First-principles data

| Formula | Symmetry | Functional | Result |
|---|---|---|---|
| Pb$_{3}$Si | R3m, No. 160 | DFT (LDA) | volume of the unit cell (hexagonal axes) 387.4 Å³; number of formula units Z 3 |
| CaGa$_{3}$Al | I4mm, No. 107 | r²SCAN+rVV10+SOC | conventional cell volume 199.6 Å³; number of formula units Z 2; volume per atom 19.96 Å³ |